WOBr4 [I4], O vacancy | r2SCAN+rVV10 with HSE06 band edges (remark: further charges may be stable) | double donor level (2+/+) above Ev 1.23 eV | double donor level (2+/+) below Ec 0.57 eV
PTeO5 [Pnma] | DFT-r2SCAN | mean atomic volume 13.0 Å³/atom
Lu2Ge2O7 [P-1], Zr substituting for Lu, site 2i at 0.24 0.84 0.84 | r2SCAN with HSE06 band edges (remark: further charges may be stable) | N_unpaired (q = +1) 0.00 | N_unpaired (q = 0) 1
K3WF7 [Cm] | r2SCAN+U | magnitude of the W spin magnetic moment with spin-orbit coupling 0.98 Bohr magnetons | total spin moment M_spin with spin–orbit coupling (SOC) 1.97 μB per formula unit
Ti3N [P6322] | PET-OMat-S (machine-learned potential) | stiffness matrix element C44 82.50 GPa | Poisson's ratio (Voigt–Reuss–Hill average) 0.292 | isotropic aggregate VP 7.292 km/s | polycrystalline transverse sound velocity 3.950 km/s | Debye temperature from elastic constants 546.7 K
Cs2K2Mg4Sb3As [I4mm] | PET-OMat-S+D3(BJ) (machine-learned potential) | formation energy from the elements -0.59 eV atom⁻¹
NbNiB2 [Pnma], (101) surface plane, terminated by 2 Ni, with 2 B beneath | DFT-r2SCAN | Ni surface-atom displacement along the outward normal, referenced to the slab center -0.07 Å
HfNb4N5 [I4/m], C substituting for N (next to 2 Hf and 4 Nb), 1 in 20 | DFT-HSE06 | density of states within about 0.4 eV of the Fermi energy 0.247 states/eV per atom
BiRhBr6 [C2] | r2SCAN+rVV10 | electron effective mass m* 1.60 mₑ
Cd3As2 [I41/acd] | PET-OMat (a learned potential that was trained on PBE), at its own relaxed structure and not DFT's | formation energy from the elements -0.08 eV atom⁻¹; vs experiment: formation enthalpy = -10 kcal/mol (298 K)
Ca2La4Sb3N2 [I4/mmm] | r2SCAN+rVV10 | DOS(EF) 0.28 per eV per atom
TiVW [P4/nmm], (100) surface plane, 9.3 Å film | DFT-r2SCAN | average nearest-neighbor distance 2.597 Å | film thickness (nucleus to nucleus) 7.727 Å | smallest interatomic separation 2.501 Å
hexagonal GaN, Ca substituting for Ga paired with a N vacancy | DFT-HSE06 | μ_spin(q = +2) 0 Bohr magnetons | μ_spin(q = +1) 1 Bohr magnetons | μ_spin(q = 0) 0 Bohr magnetons
Hg5SeTe4 [I-4] | DFT-PBEsol | minimum optical phonon frequency ω_min at the Γ point (imaginary modes negative) 23.84 1/cm | directionally averaged lattice thermal conductivity κL at 300 K 1.439 W/m-K | κL perpendicular to c at 300 K 1.456 W/m-K | mean κ_lat of the monoisotopic crystal at T = 300 K 1.441 W/m-K; vs experiment: HgTe0.8Se0.2 (alloy, zincblende, F-43m): thermal conductivity = 0.66 W/(m K) (polycrystal, 293 K, lattice part)
ZrTe5 [Cmcm] | SCAN+rVV10 | mean atomic volume 33.6 Å³/atom
C16H20MnN6O8 [P-1] | r2SCAN+rVV10 | dE_g/dP -96.6 meV/GPa | computed derivative of the band gap with respect to ln V 2.12 eV | computed volume deformation potential of the minimum direct band gap 2.13 eV | logarithmic derivative of the magnetic moment with respect to volume 0.00 | B 22.0 GPa